First-principles data

a fit to the RPA's screening (on r2SCAN's bands) run on triclinic AlGa4In3Se12S8 (P1) finished: screening parameter = 1.19 Å⁻¹
a fit to the RPA's screening (on r2SCAN's bands) run on trigonal CaLi2O2 (P-3m1) finished: screening parameter = 1.39 Å⁻¹
a fit to the RPA's screening (on r2SCAN's bands) run on luzonite Ga3AlAs4 (P-43m) finished: screening parameter = 1.18 Å⁻¹
a fit to the RPA's screening (on r2SCAN's bands) run on orthorhombic InBiTe (Pnma) finished: screening parameter = 1.13 Å⁻¹